Calculated properties

Formula; Symmetry; Functional; Tc obtained from the isotropic Eliashberg equations with spin–orbit coupling (SOC) [K]
ThTl3; Pm-3m; isotropic Eliashberg theory in PBEsol, with spin-orbit coupling; 1.0